Simulation summary

* AgAlO2 (space group Pna21): r2SCAN with spin-orbit coupling spin splitting at the valence edge in r2SCAN 0.000 meV, Rashba coefficient of the valence edge in r2SCAN 0.02 eV Å, spin splitting at the conduction edge in r2SCAN 0.000 meV, Rashba coefficient of the conduction edge in r2SCAN 0.00 eV Å, valley splitting of the valence edge in r2SCAN 0.000 meV
* tetragonal Li2PbGeS4 (space group I-42m, #121): r2SCAN with spin-orbit coupling spin splitting at the valence edge in r2SCAN 0.000 meV, Rashba coefficient of the valence edge in r2SCAN 0.02 eV Å, spin splitting at the conduction edge in r2SCAN 1376 meV, valley splitting of the valence edge in r2SCAN 0.000 meV
* Ag2TeS3 (space group Cmc21): r2SCAN with spin-orbit coupling spin splitting at the valence edge in r2SCAN 0.000 meV, Rashba coefficient of the valence edge in r2SCAN 0.03 eV Å, spin splitting at the conduction edge in r2SCAN 109 meV, Rashba coefficient of the conduction edge in r2SCAN 0.71 eV Å, share of the conduction edge's spins on one axis in r2SCAN 92 %
* rhombohedral NaSbSe2 (space group R-3m, #166): r2SCAN with spin-orbit coupling spin splitting at the valence edge in r2SCAN 0.000 meV, Rashba coefficient of the valence edge in r2SCAN 0.00 eV Å, spin splitting at the conduction edge in r2SCAN 0.000 meV, Rashba coefficient of the conduction edge in r2SCAN 0.00 eV Å, valley splitting of the valence edge in r2SCAN 0.000 meV
* orthorhombic PbHfO3 (space group Ima2, #46): r2SCAN with spin-orbit coupling spin splitting at the valence edge in r2SCAN 11 meV, Rashba coefficient of the valence edge in r2SCAN 0.35 eV Å, share of the valence edge's spins on one axis in r2SCAN 90 %, overall share of the valence edge's spins on one axis in r2SCAN 90 %, spin splitting at the conduction edge in r2SCAN 0.000 meV
* monoclinic TlBa2BiS4 (space group Cm, #8): r2SCAN with spin-orbit coupling spin splitting at the valence edge in r2SCAN 14 meV, Rashba coefficient of the valence edge in r2SCAN 0.44 eV Å, share of the valence edge's spins on one axis in r2SCAN 61 %, overall share of the valence edge's spins on one axis in r2SCAN 61 %, spin splitting at the conduction edge in r2SCAN 124 meV
* monoclinic Cs2Sn2O3 (space group C2/c, #15): r2SCAN with spin-orbit coupling spin splitting at the valence edge in r2SCAN 0.000 meV, Rashba coefficient of the valence edge in r2SCAN 0.00 eV Å, spin splitting at the conduction edge in r2SCAN 0.000 meV, Rashba coefficient of the conduction edge in r2SCAN 0.00 eV Å, valley splitting of the valence edge in r2SCAN 0.000 meV
* monoclinic Sb4Te3Se3 (space group Cm, #8): r2SCAN with spin-orbit coupling spin splitting at the valence edge in r2SCAN 21 meV, Rashba coefficient of the valence edge in r2SCAN 1.38 eV Å, share of the valence edge's spins on one axis in r2SCAN 76 %, overall share of the valence edge's spins on one axis in r2SCAN 75 %, spin splitting at the conduction edge in r2SCAN 49 meV
* orthorhombic Bi2S2AtI (space group Pmm2, #25): r2SCAN with spin-orbit coupling spin splitting at the valence edge in r2SCAN 348 meV, spin splitting at the conduction edge in r2SCAN 84 meV, valley splitting of the valence edge in r2SCAN 348 meV
* LiNbRhIn (space group F-43m): r2SCAN with spin-orbit coupling spin splitting at the valence edge in r2SCAN 30 meV, spin splitting at the conduction edge in r2SCAN 0.000 meV, Rashba coefficient of the conduction edge in r2SCAN 0.07 eV Å, share of the conduction edge's spins on one axis in r2SCAN 50 %, overall share of the conduction edge's spins on one axis in r2SCAN 33 %
* orthorhombic Ba2SbTe2F3 (space group Aem2, #39): r2SCAN with spin-orbit coupling spin splitting at the valence edge in r2SCAN 3 meV, Rashba coefficient of the valence edge in r2SCAN 0.13 eV Å, share of the valence edge's spins on one axis in r2SCAN 100 %, overall share of the valence edge's spins on one axis in r2SCAN 100 %, spin splitting at the conduction edge in r2SCAN 139 meV
* orthorhombic PtSnS (space group Pca21, #29): r2SCAN with spin-orbit coupling spin splitting at the valence edge in r2SCAN 62 meV, spin splitting at the conduction edge in r2SCAN 64 meV, valley splitting of the valence edge in r2SCAN 62 meV